Calculated properties

K2CrTe3O12 [C2/m] by r2SCAN -> largest spin magnetic moment in an atom-centered sphere 1.63 μB